Calculated properties

Within r2SCAN, Li3Y3HfS8 (R-3m) is found to have an isochoric heat capacity (50 K) of 72 J/(mol K), an isochoric heat capacity (100 K) of 198 J/(mol K), an isochoric heat capacity (200 K) of 310 J/(mol K), an isochoric heat capacity (298 K) of 344 J/(mol K), an isochoric heat capacity (600 K) of 366 J/(mol K) and an isochoric heat capacity (1000 K) of 370 J/(mol K).